Calculated properties

YCBr in C2/m by r2SCAN+rVV10 → unit cell volume (Z = 4) 257.3 Å³
chalcopyrite ZnGeAs2 in I-42d by MACE-MPA-0 (machine-learned potential) → cell volume 375.3 Å³, number of formula units Z 4
Sn2Ge3S2Te3 in Cm by LDA → cell volume V 499.4 Å³, number of formula units Z 2, volume per atom 24.97 Å³
K2NiAs2 in Cmcm by r2SCAN → unit-cell volume 527.0 Å³, number of atoms in the cell 20
Na6ZnS4 in P63mc by PBE+U → volume of the conventional unit cell 479.8 Å³, number of atoms in the cell 22
LiH3F4 in Cmc2_1, no. 36 by r2SCAN → cell volume V (32 atoms) 460.2 Å³, volume per atom 14.38 Å³
intermetallic Ca4Ag2Zn in R-3m, no. 166 by r2SCAN → conventional cell volume (hexagonal axes) 590.3 Å³, number of formula units Z 3
barium iridium tantalum oxide Ba2IrTaO6 in Fm-3m, no. 225 by r2SCAN → unit cell volume (Z = 4) 534.8 Å³
PbCdS2 in P3m1 by MACE-MPA-0 (machine-learned potential) → unit cell volume 123.1 Å³, number of atoms in the cell 4
Nd3SiN in Pm-3m, no. 221 by HISS (remark: doubtful: the cells may be in different spin or electronic states, so their differences needn't come from the stated change) → volume of the unit cell (Z = 1) 114.8 Å³
intermetallic PtCdAg2 in P-6m2, no. 187 by SevenNet-0 (machine-learned potential) → volume of the unit cell 71.54 Å³, number of formula units Z 1, volume per atom 17.88 Å³
hexagonal lanthanum bromide in P6_3/m, no. 176 by r2SCAN+rVV10 → unit cell volume (Z = 2) 247.7 Å³